| Compound | Space group | Theory | Result |
|---|---|---|---|
| IST (In3SbTe2) | Immm | PBEsol + SOC | resistivity at 300 K with current parallel to a 16 micro-ohm cm; 300 K resistivity in the b direction 14 micro-ohm cm; electrical resistivity along the c axis at 300 K 18 micro-ohm cm |
| YV6Ge6 | P6/mmm | r2SCAN | resistivity at 300 K with current parallel to a 26 micro-ohm cm; electrical resistivity along the c axis at 300 K 100 micro-ohm cm |
| Pt2SnSi2 | P63/mmc | r2SCAN | resistivity at 300 K with current parallel to a 10 micro-ohm cm; electrical resistivity along the c axis at 300 K 22 micro-ohm cm |
| Co3Ir | Pmm2 | PBEsol | resistivity at 300 K with current parallel to a 14 micro-ohm cm; 300 K resistivity in the b direction 18 micro-ohm cm; electrical resistivity along the c axis at 300 K 21 micro-ohm cm |
| SrPtAs | P63/mmc | r2SCAN | resistivity at 300 K with current parallel to a 33 micro-ohm cm; electrical resistivity along the c axis at 300 K 480 micro-ohm cm |
| Ti5Ru4Rh | P4/mmm | r2SCAN | resistivity at 300 K with current parallel to a 19 micro-ohm cm; electrical resistivity along the c axis at 300 K 27 micro-ohm cm |
| HfCuSiAs | P4/nmm | PBEsol + SOC | resistivity at 300 K with current parallel to a 14 micro-ohm cm; electrical resistivity along the c axis at 300 K 52 micro-ohm cm |
| HoRuSi | Pnma | r2SCAN | resistivity at 300 K with current parallel to a 150 micro-ohm cm; 300 K resistivity in the b direction 46 micro-ohm cm; electrical resistivity along the c axis at 300 K 71 micro-ohm cm |
| Sc3As2S | Immm | r2SCAN | resistivity at 300 K with current parallel to a 17 micro-ohm cm; 300 K resistivity in the b direction 16 micro-ohm cm; electrical resistivity along the c axis at 300 K 17 micro-ohm cm |
| LaGa2Al2 | I4/mmm | r2SCAN | resistivity at 300 K with current parallel to a 25 micro-ohm cm; electrical resistivity along the c axis at 300 K 16 micro-ohm cm |